Crystal  Space group  System  Method  Remark  Result
Ag3Au2In2  C2/m  -  DFT (r2SCAN)  -  DOS at the Fermi level 0.27 per eV per atom
Ga4 In3 Mg2  P-1  -  DFT (r2SCAN)  -  ρλ figure of merit along the worst transport axis 17.8 ×10⁻¹⁶ Ω m²
Cr1 Hf1 P1  P-62m  -  DFT (r2SCAN)  -  shear elastic modulus 111 GPa; Young's modulus (Y) 273 GPa; Poisson's ratio 0.23; volumetric mass density 9.81 g cm⁻³; inverse volume compressibility 166 GPa; universal elastic anisotropy index 0.13
Ba1 Ca2 O1 Sb2 Sr1  I4mm  -  r2SCAN+rVV10  -  max. phonon frequency 364 cm-1; highest longitudinal-optic mode frequency at the Brillouin zone centre 342 cm-1; centroid of the phonon DOS 150 cm-1; Debye temperature from the first moment of the phonon density of states 288 K; widest gap in the phonon density of states 0 cm-1; energy of zero-point lattice vibrations 27.9 meV per atom
CuTi3V2(PO4)6  P1  -  r2SCAN+U  -  electron effective mass along a direction 10° from [11−1] 15 m0
BaRuZn2Ge  P4/mmm  -  DFT (r2SCAN)  -  absolute value of the nuclear quadrupole coupling constant of ruthenium 12.9 MHz; highest nuclear quadrupole resonance frequency of ruthenium 3.86 MHz; Vzz at the Zn nucleus -13.5 ×10²¹ V/m²; EFG asymmetry parameter η at the Zn site 0.28; absolute value of the nuclear quadrupole coupling constant of zinc 39.7 MHz; highest nuclear quadrupole resonance frequency of zinc 11.7 MHz
Ba2 In3 Sn1 Zn4  P-4m2  -  DFT (r2SCAN)  -  real part of the dielectric function at 633 nm -3.2; imaginary dielectric function ε2(633 nm) 19
Au4 Cu1 Pd3  Cmmm  -  PET-OMAD-S (machine-learned potential)  -  transverse sound velocity vt of the polycrystalline aggregate 1.618 km s⁻¹; Debye temperature ΘD from the average sound velocity 219.2 K
Rb2S3 (rubidium trisulfide)  Cmc2_1  -  r2SCAN + spin-orbit coupling  -  intrinsic S at 900 K -860 uV/K
C20H18N4O4  P-1  -  r2SCAN+rVV10  -  energy separation ΔE to the next valence band 0.21 eV
B5 Bi3 O12  Pnma  germanium replacing boron, 4c position, (x, y, z) = (0.2, 0.25, 0.99), growth chemical potentials minimizing the defect's E_form  r2SCAN+rVV10 with HSE06 band edges  further charges may be stable  defect formation energy at the valence band maximum (q = +1) -1.49 eV
RuInGa2  P21/c  temperature: 300, carriers: holes, doping: 19  AMSET, without screening, in r2SCAN with spin-orbit coupling  -  AMSET hole drift mobility at T = 300 K 224 cm²/(V s); Seebeck coefficient calculated with AMSET at 300 K and a hole concentration of 10¹⁹ cm⁻³ 270 uV/K; maximum p-type power factor at 300 K from AMSET 23.7 μW/(cm K²)